{"formula": "lithium strontium technetium hydride LiSr2TcH6", "sg": "P-3m1, trigonal", "xc": "DFT (r2SCAN)", "per-atom electron population of the occupied Tc(4d) states": 6.8, "DOS-weighted average of E − E_VBM over occupied Tc 4d states [eV]": -0.91, "per-atom electron population of the occupied H(1s) states": 1.4, "DOS-weighted average of E − E_VBM over occupied H 1s states [eV]": -3.88}
{"formula": "Ta3Nb3Rh2 intermetallic", "sg": "R32, rhombohedral", "xc": "DFT (r2SCAN)", "per-atom electron population of the occupied Ta(5d) states": 3.9, "occupied Ta 5d band center relative to the Fermi level [eV]": -2.38, "per-atom electron population of the occupied Nb(4d) states": 4.2, "occupied Nb 4d band center relative to the Fermi level [eV]": -2.35, "per-atom electron population of the occupied Rh(4d) states": 8.1, "occupied Rh 4d band center relative to the Fermi level [eV]": -3.33}
{"formula": "C11H20Cl3NO3", "sg": "P21, monoclinic", "xc": "r2SCAN+rVV10", "per-atom electron population of the occupied C(2p) states": 2.8, "DOS-weighted average of E − E_VBM over occupied C 2p states [eV]": -4.32, "per-atom electron population of the occupied H(1s) states": 0.7, "DOS-weighted average of E − E_VBM over occupied H 1s states [eV]": -4.74, "per-atom electron population of the occupied O(2p) states": 4.7, "DOS-weighted average of E − E_VBM over occupied O 2p states [eV]": -2.79}
{"formula": "ScZrCo4", "sg": "F-43m", "xc": "DFT (r2SCAN)", "per-atom electron population of the occupied Sc(3d) states": 1.9, "occupied Sc 3d band center relative to the Fermi level [eV]": -2.30, "per-atom electron population of the occupied Zr(4d) states": 3.2, "occupied Zr 4d band center relative to the Fermi level [eV]": -2.59, "per-atom electron population of the occupied Co(3d) states": 7.8, "occupied Co 3d band center relative to the Fermi level [eV]": -2.41}
{"formula": "C9H18ClNO2", "sg": "P21", "xc": "r2SCAN+rVV10", "per-atom electron population of the occupied C(2p) states": 2.9, "DOS-weighted average of E − E_VBM over occupied C 2p states [eV]": -4.14, "per-atom electron population of the occupied H(1s) states": 0.7, "DOS-weighted average of E − E_VBM over occupied H 1s states [eV]": -4.83, "per-atom electron population of the occupied O(2p) states": 4.5, "DOS-weighted average of E − E_VBM over occupied O 2p states [eV]": -3.25}
{"formula": "scandium bismuth antimonide Sc4Bi3Sb", "sg": "P2/c, monoclinic", "xc": "r2SCAN+rVV10", "per-atom electron population of the occupied Sc(3d) states": 1.8, "occupied Sc 3d band center relative to the Fermi level [eV]": -2.15, "per-atom electron population of the occupied Bi(6s) states": 1.7, "occupied Bi 6s band center relative to the Fermi level [eV]": -11.05, "per-atom electron population of the occupied Bi(6p) states": 4.0, "occupied Bi 6p band center relative to the Fermi level [eV]": -2.52}
{"formula": "Hf3Ni12Sn intermetallic", "sg": "P4/mmm, tetragonal", "xc": "DFT (r2SCAN)", "per-atom electron population of the occupied Hf(5d) states": 3.3, "occupied Hf 5d band center relative to the Fermi level [eV]": -3.45, "per-atom electron population of the occupied Ni(3d) states": 8.9, "occupied Ni 3d band center relative to the Fermi level [eV]": -2.19, "per-atom electron population of the occupied Sn(5s) states": 1.5, "occupied Sn 5s band center relative to the Fermi level [eV]": -8.81}
{"formula": "zinc indium fluoride ZnInF4", "sg": "P1, triclinic", "xc": "DFT (r2SCAN)", "per-atom electron population of the occupied Zn(3d) states": 10, "DOS-weighted average of E − E_VBM over occupied Zn 3d states [eV]": -4.61, "per-atom electron population of the occupied In(5s) states": 0.8, "DOS-weighted average of E − E_VBM over occupied In 5s states [eV]": -3.69, "per-atom electron population of the occupied In(5p) states": 0.8, "DOS-weighted average of E − E_VBM over occupied In 5p states [eV]": -3.56}
{"formula": "HfPdAg intermetallic", "sg": "C2/m, monoclinic", "xc": "DFT (r2SCAN)", "per-atom electron population of the occupied Hf(5d) states": 3.0, "occupied Hf 5d band center relative to the Fermi level [eV]": -2.70, "per-atom electron population of the occupied Pd(4d) states": 9.2, "occupied Pd 4d band center relative to the Fermi level [eV]": -3.63, "per-atom electron population of the occupied Ag(4d) states": 9.7, "occupied Ag 4d band center relative to the Fermi level [eV]": -5.49}
{"formula": "gallium aluminum nitride Ga3AlN4", "sg": "Pm, monoclinic", "xc": "DFT (r2SCAN)", "per-atom electron population of the occupied N(2p) states": 4.3, "DOS-weighted average of E − E_VBM over occupied N 2p states [eV]": -2.71}
{"formula": "BiAsO3", "sg": "P21/c, monoclinic", "xc": "DFT (r2SCAN)", "per-atom electron population of the occupied Bi(6s) states": 1.8, "DOS-weighted average of E − E_VBM over occupied Bi 6s states [eV]": -8.85, "per-atom electron population of the occupied Bi(6p) states": 1.4, "DOS-weighted average of E − E_VBM over occupied Bi 6p states [eV]": -4.08, "per-atom electron population of the occupied As(4s) states": 1.2, "DOS-weighted average of E − E_VBM over occupied As 4s states [eV]": -7.14}
{"formula": "NiPdPtAl intermetallic", "sg": "Pmmm, orthorhombic", "xc": "DFT (r2SCAN)", "per-atom electron population of the occupied Ni(3d) states": 8.8, "occupied Ni 3d band center relative to the Fermi level [eV]": -1.60, "per-atom electron population of the occupied Pd(4d) states": 9.3, "occupied Pd 4d band center relative to the Fermi level [eV]": -3.60, "per-atom electron population of the occupied Pt(5d) states": 9.0, "occupied Pt 5d band center relative to the Fermi level [eV]": -3.73}
{"formula": "Ti4GeC2Sb", "sg": "P-6m2", "xc": "DFT (r2SCAN)", "per-atom electron population of the occupied C(2p) states": 3.4, "occupied C 2p band center relative to the Fermi level [eV]": -3.72, "per-atom electron population of the occupied Sb(5s) states": 1.6, "occupied Sb 5s band center relative to the Fermi level [eV]": -10.35, "per-atom electron population of the occupied Sb(5p) states": 3.5}
{"formula": "rubidium cerium chromium selenide Rb3Ce3CrSe8", "sg": "R-3m, rhombohedral", "xc": "r2SCAN+rVV10", "per-atom electron population of the occupied Rb(4p) states": 6.0, "occupied Rb 4p band center relative to the Fermi level [eV]": -11.27, "per-atom electron population of the occupied Ce(5d) states": 1.9, "per-atom electron population of the occupied Cr(3d) states": 4.6}
{"formula": "NdAuIn", "sg": "P-62m", "xc": "DFT (r2SCAN)", "per-atom electron population of the occupied In(5p) states": 2.3, "occupied In 5p band center relative to the Fermi level [eV]": -2.53}
{"formula": "Ti2Pd2Cu2InGa", "sg": "P-4m2, tetragonal", "xc": "DFT (r2SCAN)", "per-atom electron population of the occupied Ti(3d) states": 2.9, "occupied Ti 3d band center relative to the Fermi level [eV]": -1.97, "per-atom electron population of the occupied Pd(4d) states": 9.2, "occupied Pd 4d band center relative to the Fermi level [eV]": -3.85, "per-atom electron population of the occupied Cu(3d) states": 9.7, "occupied Cu 3d band center relative to the Fermi level [eV]": -3.32}
{"formula": "Pd2OF2", "sg": "P1", "xc": "DFT (r2SCAN)", "per-atom electron population of the occupied Pd(4d) states": 8.5, "DOS-weighted average of E − E_VBM over occupied Pd 4d states [eV]": -2.41, "per-atom electron population of the occupied O(2p) states": 4.8, "DOS-weighted average of E − E_VBM over occupied O 2p states [eV]": -5.20, "per-atom electron population of the occupied F(2p) states": 5.6, "DOS-weighted average of E − E_VBM over occupied F 2p states [eV]": -4.86}
{"formula": "Y2Ni3Zn intermetallic", "sg": "Fmmm, orthorhombic", "xc": "DFT (r2SCAN)", "per-atom electron population of the occupied Y(4d) states": 2.2, "occupied Y 4d band center relative to the Fermi level [eV]": -2.38, "per-atom electron population of the occupied Ni(3d) states": 8.9, "occupied Ni 3d band center relative to the Fermi level [eV]": -1.89, "per-atom electron population of the occupied Zn(3d) states": 9.9, "occupied Zn 3d band center relative to the Fermi level [eV]": -7.54}
{"formula": "Zr4Ru5In intermetallic", "sg": "P4/mmm, tetragonal", "xc": "DFT (r2SCAN)", "per-atom electron population of the occupied In(5p) states": 2.1, "occupied In 5p band center relative to the Fermi level [eV]": -3.44}
{"formula": "La6Pd5Pt intermetallic", "sg": "Immm, orthorhombic", "xc": "DFT (r2SCAN)", "per-atom electron population of the occupied Pt(5d) states": 8.9, "occupied Pt 5d band center relative to the Fermi level [eV]": -3.52}
{"formula": "Ba6PdAg2N", "sg": "P21/c", "xc": "DFT (r2SCAN)", "per-atom electron population of the occupied Ba(5p) states": 6.0, "occupied Ba 5p band center relative to the Fermi level [eV]": -14.12, "per-atom electron population of the occupied Pd(4d) states": 9.7, "occupied Pd 4d band center relative to the Fermi level [eV]": -2.77, "per-atom electron population of the occupied Ag(4d) states": 9.9, "occupied Ag 4d band center relative to the Fermi level [eV]": -4.80}
{"formula": "orthorhombic Lu2W3O12", "xc": "DFT (r2SCAN)", "per-atom electron population of the occupied Lu(5d) states": 1.1, "DOS-weighted average of E − E_VBM over occupied Lu 5d states [eV]": -2.52, "per-atom electron population of the occupied Lu(4f) states": 14, "DOS-weighted average of E − E_VBM over occupied Lu 4f states [eV]": -0.98, "per-atom electron population of the occupied W(5d) states": 3.1, "DOS-weighted average of E − E_VBM over occupied W 5d states [eV]": -3.31}
{"formula": "Y3Zn2", "sg": "P4/mmm", "xc": "DFT (r2SCAN)", "per-atom electron population of the occupied Y(4d) states": 2.3, "occupied Y 4d band center relative to the Fermi level [eV]": -1.39, "per-atom electron population of the occupied Zn(3d) states": 9.9, "occupied Zn 3d band center relative to the Fermi level [eV]": -7.19}
{"formula": "molybdenum platinum boride Mo3PtB3", "sg": "Cmcm, orthorhombic", "xc": "DFT (r2SCAN)", "per-atom electron population of the occupied Mo(4d) states": 5.1, "occupied Mo 4d band center relative to the Fermi level [eV]": -3.46, "per-atom electron population of the occupied Pt(5d) states": 8.7, "occupied Pt 5d band center relative to the Fermi level [eV]": -5.14, "per-atom electron population of the occupied B(2p) states": 2.5, "occupied B 2p band center relative to the Fermi level [eV]": -5.34}
{"formula": "tantalum arsenide TaAs", "sg": "I41md, tetragonal", "xc": "DFT (r2SCAN)", "per-atom electron population of the occupied Ta(5d) states": 4.2, "occupied Ta 5d band center relative to the Fermi level [eV]": -3.04, "per-atom electron population of the occupied As(4s) states": 1.5, "occupied As 4s band center relative to the Fermi level [eV]": -12.26, "per-atom electron population of the occupied As(4p) states": 3.6, "occupied As 4p band center relative to the Fermi level [eV]": -4.39}
{"formula": "yttrium iridium zinc silicide Y2Ir3ZnSi4", "sg": "P-4m2, tetragonal", "xc": "DFT (r2SCAN)", "per-atom electron population of the occupied Si(3p) states": 2.9, "occupied Si 3p band center relative to the Fermi level [eV]": -4.05}
{"formula": "CoGeAs", "sg": "P21/c", "xc": "DFT (r2SCAN)", "per-atom electron population of the occupied Co(3d) states": 7.9, "occupied Co 3d band center relative to the Fermi level [eV]": -1.78, "per-atom electron population of the occupied Ge(4s) states": 1.5, "occupied Ge 4s band center relative to the Fermi level [eV]": -8.07, "per-atom electron population of the occupied Ge(4p) states": 2.6, "occupied Ge 4p band center relative to the Fermi level [eV]": -3.50}
{"formula": "TiCrRhAl intermetallic", "sg": "F-43m, cubic", "xc": "DFT (r2SCAN)", "per-atom electron population of the occupied Al(3p) states": 2.5, "occupied Al 3p band center relative to the Fermi level [eV]": -3.53}
{"formula": "Pt4Ag intermetallic", "sg": "R-3m, rhombohedral", "xc": "DFT (r2SCAN)", "per-atom electron population of the occupied Pt(5d) states": 9.0, "occupied Pt 5d band center relative to the Fermi level [eV]": -3.20, "per-atom electron population of the occupied Ag(4d) states": 9.8, "occupied Ag 4d band center relative to the Fermi level [eV]": -4.49}
{"formula": "NiCu2Al4 intermetallic", "sg": "I4/mmm, tetragonal", "xc": "DFT (r2SCAN)", "per-atom electron population of the occupied Ni(3d) states": 9.0, "occupied Ni 3d band center relative to the Fermi level [eV]": -2.52, "per-atom electron population of the occupied Cu(3d) states": 9.7, "occupied Cu 3d band center relative to the Fermi level [eV]": -4.52, "per-atom electron population of the occupied Al(3p) states": 2.4, "occupied Al 3p band center relative to the Fermi level [eV]": -4.23}
{"formula": "lanthanum iridium palladium carbide La2IrPdC", "sg": "P4/mmm, tetragonal", "xc": "DFT (r2SCAN)", "per-atom electron population of the occupied Pd(4d) states": 9.4, "occupied Pd 4d band center relative to the Fermi level [eV]": -2.68, "per-atom electron population of the occupied C(2p) states": 3.2, "occupied C 2p band center relative to the Fermi level [eV]": -3.62}
{"formula": "barium copper silicide Ba2Cu3Si5", "sg": "Ibam, orthorhombic", "xc": "DFT (r2SCAN)", "per-atom electron population of the occupied Ba(5p) states": 5.9, "occupied Ba 5p band center relative to the Fermi level [eV]": -13.20, "per-atom electron population of the occupied Cu(3d) states": 9.7, "occupied Cu 3d band center relative to the Fermi level [eV]": -3.46, "per-atom electron population of the occupied Si(3p) states": 3.2, "occupied Si 3p band center relative to the Fermi level [eV]": -3.28}